{"formula": "HfTiMo₂", "sg": "P4/mmm, No. 123", "xc": "HSE06", "bulk modulus B [GPa]": 122}
{"formula": "ZnSnBi2", "sg": "I-42d", "xc": "r2SCAN", "near-Fermi-level density of states (DOS, window half-width ≈ 0.2 eV) [states/eV per atom]": 0.056}
{"formula": "FeCoPd4", "sg": "C2/m", "xc": "r2SCAN", "bulk modulus B [GPa]": 180}
{"formula": "Zr2MoCu", "sg": "P4/mmm", "xc": "r2SCAN", "elastic stiffness C11 [GPa]": 218, "elastic stiffness C12 [GPa]": 113, "elastic stiffness C13 [GPa]": 90.6, "elastic stiffness C33 [GPa]": 176, "elastic stiffness C44 [GPa]": 33.1, "elastic stiffness C66 [GPa]": 30.9}
{"formula": "Li₃RhO₄", "sg": "C2/m, No. 12", "xc": "HSE06", "theoretical bandgap [eV]": 1.97}
{"formula": "KPr₂TaO₆", "sg": "C2/m, No. 12", "xc": "r2SCAN", "mean atoms-in-molecules (AIM) charge on K [e]": 0.84, "mean atoms-in-molecules (AIM) charge on Pr [e]": 2.23, "mean atoms-in-molecules (AIM) charge on Ta [e]": 2.85, "mean atoms-in-molecules (AIM) charge on O [e]": -1.36}
{"formula": "Li3CaP2", "sg": "Immm", "xc": "r²SCAN shifted to the HSE06 gap", "theoretical onset–gap separation (E_onset − E_gap) [eV]": 0.49, "threshold energy for direct absorption of 10 per micrometer [eV]": 2.69, "coefficient of direct absorption for 589 nm light [per μm]": 2.3, "maximum theoretical PV efficiency for a 0.5-micrometer-thick absorber (direct absorption only) [%]": 17.9}
{"formula": "Mg₃₀CdZnO₃₂", "sg": "P4/mmm, No. 123", "xc": "r2SCAN", "E above hull [meV atom⁻¹]": 17, "cohesive energy per atom [eV/atom]": 5.12, "mass per unit volume [g/cm3]": 3.89}